Calculations on BiZn4CsAs2 in P4/mmm ([001] axis strained uniaxially by +1%) with r2SCAN (remark: without LO-TO splitting) yield a highest optical phonon frequency at Γ of 215 cm^-1.
With r2SCAN, we obtain for the (010) surface of CeNiAl4 in Cmcm (ending in Al over Ce and, on the other side, ending in 2 Al over Al) an avg. surface energy γs of 1.42 J/m² and a mean surface stress (fxx + fyy)/2 (tension positive) of 0.2 N/m.
Calculations on K4NaF5 in R-3m with r²SCAN shifted to the HSE06 gap yield a direct-transition absorption onset at α = 1 × 10⁴ cm⁻¹ of 8.24 eV, a calculated onset–gap separation (E_onset − E_gap) of 0.05 eV, a direct-transition absorption onset at α = 10 × 10⁴ cm⁻¹ of 8.95 eV, an α at 589 nm (direct transitions only) of 0.00 per μm and an ideal solar conversion efficiency of a 0.5 micron thick PV cell without phonon-assisted absorption of 0.0 %.
Calculations on SrAg10Zn2 in Fmmm with r2SCAN yield an incompressibility of 84 GPa.
Calculations on electrons in La2WN4 in Fddd with HSE06 + SOC yield a Seebeck coefficient at room temperature and a carrier concentration of 1e+18 cm⁻³ of -386 μV/K, a Seebeck coefficient at room temperature and a carrier concentration of 1e+19 cm⁻³ of -197 μV/K and a Seebeck coefficient at room temperature and a carrier concentration of 1e+20 cm⁻³ of -61 μV/K.
Calculations on MgRhIr2 in Imma with r2SCAN yield a real part ε1 of the complex permittivity for 633 nm light of -22 and an absorptive part ε2 of the complex permittivity for 633 nm light of 26.
With r2SCAN, we obtain for amorphous Co79B16Si5 (remark: a learned potential made the glass) an isochoric specific heat capacity from harmonic phonons at 100 K of 0.230 kJ/(kg K), an isochoric specific heat capacity from harmonic phonons at 150 K of 0.324 kJ/(kg K), an isochoric specific heat capacity from harmonic phonons at 200 K of 0.379 kJ/(kg K), an isochoric specific heat capacity from harmonic phonons at 250 K of 0.414 kJ/(kg K), an isochoric specific heat capacity from harmonic phonons at room temperature of 0.436 kJ/(kg K) and an isochoric specific heat capacity from harmonic phonons at 400 K of 0.462 kJ/(kg K).
Calculations on Ga2Ba2O5 in Imma with MACE-MPA-0 (machine-learned potential) yield a lowest zone-centre optic mode frequency (negative when imaginary) of -189.1 cm^-1.
With r²SCAN+rVV10, we obtain for orthorhombic SrZrO3(001) covered by NbAs2(001) a minimum interfacial distance of 2.02 Å and an interface dipole (ID) of 1.06 eV.
Calculations on V2K3Cl7 in I4/mmm with r²SCAN+U+rVV10 yield an E_f of -1.93 eV per atom.
Calculations on AlPt2Ti2Sb in I-42d with r2SCAN yield an E_hull of 0.0 meV atom⁻¹, an E_coh per atom of 5.48 eV per atom, a D_calc of 9.33 g/cc and a formation enthalpy with spin-orbit coupling of -0.998 eV per atom.
With r2SCAN, we obtain for InTiZr2 in P4/mmm an incompressibility of 95 GPa.